[r2SCAN meta-GGA] KCoRhSe3 (P21/m, #11): distance to the next valence band of its spin = 0.01 eV
[r2SCAN meta-GGA] CaNi2Sn (P63/mmc, #194): field gradient Vzz (Ca) = -3.67 ×10²¹ V/m², field gradient's asymmetry (Ca) = 0.00, quadrupole coupling size (Ca) = 3.62 MHz, highest NQR line (Ca) = 0.775 MHz, field gradient Vzz (Ni) = 2.94 ×10²¹ V/m², field gradient's asymmetry (Ni) = 0.00
[r2SCAN meta-GGA] Pr(SO4)(OH) (P21/c, #14): electron effective mass = 2.50 m_e
[HSE06 hybrid DFT] chrisstanleyite (Ag2Pd3Se4), temperature: 300 (remark: k-mesh untested): lattice thermal conductivity in its best direction at 300 K by the Boltzmann equation in HSE06 = 1.47 W/(m K), mean lattice thermal conductivity with one isotope of each element at 300 K by the Boltzmann equation in HSE06 = 1.30 W/(m K), lattice thermal conductivity along a at 300 K by the Boltzmann equation in HSE06 = 1.26 W/(m K), lattice thermal conductivity along b at 300 K by the Boltzmann equation in HSE06 = 1.20 W/(m K), lattice thermal conductivity along c at 300 K by the Boltzmann equation in HSE06 = 1.47 W/(m K)
[r2SCAN+rVV10 with HSE06 band edges] BaCaZnP2 (Cmc21, #36), La_Ca defect: transition level above valence band (+1/0) = 1.18 eV, transition level below conduction band (+1/0) = 0.02 eV
[r2SCAN+rVV10] Rb5Au3O2 (Pbam, #55): electron effective mass = 0.69 m_e
[r2SCAN meta-GGA] Co2GeS4 (Fd-3m, #227): hydrostatic bulk modulus = 99.8 GPa
[r2SCAN+rVV10] C10H8FeN4O2 (P-1, #2): nearest neighbours (C–H) = 1.08 Å, nearest neighbours (O–N) = 1.19 Å, nearest neighbours (C–N) = 1.34 Å, nearest neighbours (Fe–N) = 1.61 Å
[r2SCAN meta-GGA] ScAg3 (Pm-3n, #223): unscreened plasma energy of free electrons = 2.59 eV, lowest plasmon = 10.11 eV, interband onset = 0.52 eV, plasmonic quality −ε1/ε2 at 633 nm = 0.40, sunlight absorbed by an opaque piece = 42 %, daylight through a 10 nm film = 25 %
[r2SCAN+rVV10 with HSE06 band edges] film of tetragonal CuGaS2(101) on MgAgAs-type HoAuSn(110) (remark: 4f levels left out): valence offset (film less substrate) = -1.21 eV, conduction offset (film less substrate) = 0.93 eV
[HSE06 + SOC] La2PtO4 (Cmce, #64), n-type conduction: Seebeck coefficient at 900 K (doping 1e+18 per cm³) = -662 μV/K, Seebeck coefficient at 900 K (doping 1e+19 per cm³) = -463 μV/K, Seebeck coefficient at 900 K (doping 1e+20 per cm³) = -265 μV/K, Seebeck coefficient at 900 K (doping 1e+21 per cm³) = -79 μV/K
[r2SCAN meta-GGA] SrAg2Au3 (P6/mmm, #191): plasma frequency = 5.92 eV, rms Fermi velocity = 9.35 ×10⁵ m/s, resistivity times mean free path = 13.8 ×10⁻¹⁶ Ω m², lowest plasma frequency = 5.33 eV, highest plasma frequency = 6.95 eV, resistivity times mean free path along best axis = 10.7 ×10⁻¹⁶ Ω m²
[HSE06 hybrid DFT] Sr3MoN4 (C2/c, #15): electronic permittivity = 4.60, refractive index = 2.14, birefringence = 0.053, reflectance below the gap = 0.132, electronic polarisability = 19.6 Å³ per formula unit
[r2SCAN+rVV10 with HSE06 band edges] film of cubic SrN2O6(100) on cubic CaO(100): valence offset (film less substrate) = -3.97 eV, conduction offset (film less substrate) = -3.50 eV
[HSE06 hybrid DFT] Al42.86O42.86N14.29 glass, Ni_Al defect (remark: this method missed its lab check in oxides; a learned potential made the glass): standard deviation over sites of the vertical level above valence band (charge 0 to -1) = 0.60 eV, standard deviation over sites of the vertical level above valence band (charge -1 to 0) = 0.28 eV, standard deviation over sites of the vertical level above valence band (charge -2 to -1) = 0.77 eV
[HSE06 + SOC] interface of InxAl1−xAs (x = 0.0625) with GaAs (substrate: GaAs(110)): electron barrier from the first layer into the second = -0.106 eV, hole barrier from the first layer into the second = -0.486 eV, calculated first layer's gap = 1.897 eV, calculated second layer's gap = 1.304 eV